{"formula": "Cu3MnSe2S2", "sg": "Cmm2", "xc": "WC", "remark": "other calculations of this phase find no net moment", "magnetic moment [μB per formula unit]": 2.00}
{"formula": "GeHf₂Se₂Si", "sg": "No. 129", "xc": "DFT (r2SCAN)", "magnetic moment [μB/formula unit]": 0.00}
{"formula": "GeSi₂Ta₃V₃", "sg": "No. 174", "xc": "MS2", "remark": "another spin order may be lower", "total magnetic moment [μB/formula unit]": 3.71}
{"formula": "LiNbN2", "sg": "Pnma", "xc": "DFT (r2SCAN)", "magnetic moment [μB per formula unit]": 0.00}
{"formula": "B₂CdCu₂O₆", "sg": "No. 121", "xc": "r²SCAN+U", "magnetic moment [μB per formula unit]": 0.00}
{"formula": "SbVSe4", "sg": "P2/m", "xc": "PBE+D3(BJ)", "remark": "another spin order may be lower", "net magnetic moment [μB per formula unit]": 0.60}
{"formula": "magnesium gallium selenide", "sg": "No. 166", "xc": "r²SCAN+rVV10", "net magnetic moment per formula unit [μB]": 0.00}
{"formula": "intermetallic Co₃Cu₂", "sg": "No. 166", "xc": "DFT-PBEsol", "remark": "another spin order may be lower", "magnetic moment [μB per formula unit]": 4.75}
{"formula": "Cs₂Ag₂Cl (cesium silver chloride)", "sg": "No. 123", "xc": "r²SCAN+rVV10", "magnetic moment per formula unit [μB]": 0.00}
{"formula": "Cs2AgFeF6", "sg": "Fm-3m", "xc": "DFT (r2SCAN)", "total magnetic moment per formula unit [μB]": 0.00}
{"formula": "MgRh₆P₄ (magnesium rhodium phosphide)", "sg": "No. 187", "xc": "DFT (r2SCAN)", "magnetic moment per formula unit [μB]": 0.00}
{"formula": "intermetallic Y₃Au", "sg": "No. 62", "xc": "DFT (r2SCAN)", "net magnetic moment per formula unit [μB]": 0.5}
{"formula": "γ-platinum tetraiodide", "xc": "r²SCAN+rVV10", "magnetic moment per formula unit [μB]": 0.00}
{"formula": "Ba13Au14Bi14", "sg": "P-3m1", "xc": "DFT (r2SCAN)", "magnetic moment [μB per formula unit]": 0.00}
{"formula": "L12 Fe₃Pt", "xc": "DFT (r2SCAN)", "net magnetic moment [μB per formula unit]": 9.37}
{"formula": "LiAgCr₂O₄ (lithium silver chromium oxide)", "sg": "No. 194", "xc": "DFT (r2SCAN)", "remark": "another spin order may be lower", "magnetic moment [μB/formula unit]": 6.0}